r2SCAN meta-GGA predicts that strontium manganese nitride (SrMn₂N₂) [I4/mmm] has a total magnetic moment per formula unit of 0.00 μB.
r2SCAN meta-GGA predicts that intermetallic La₃InAl [Cmcm] has a total magnetic moment per formula unit of 0.00 μB.
r2SCAN meta-GGA gives manganese protactinium oxide (MnPa₄O₁₀) [I4/m] a total magnetic moment per formula unit of 3.0 μB.
r2SCAN meta-GGA gives potassium beryllium zinc antimonide (K₃BeZn₂Sb₃) [P6̄2m] a total magnetic moment per formula unit of 0.00 μB.
r2SCAN meta-GGA gives intermetallic Ti₅Al₁₁ [I4̄m2] a total magnetic moment per formula unit of 0.00 μB.
optB88-vdW predicts that intermetallic CuCoPtNi [Pmmm] (remark: another spin order may be lower) has a total magnetic moment per formula unit of 2.61 μB.
HSE06 hybrid DFT predicts that nickel germanide (Ni₅Ge) [Cmme] (remark: other calculations of this phase find no net moment) has a total magnetic moment per formula unit of 2.93 μB.
r2SCAN+U gives LaTi3O6 [Cc] (remark: the magnetic order is undecided) a total magnetic moment per formula unit of 0.00 μB.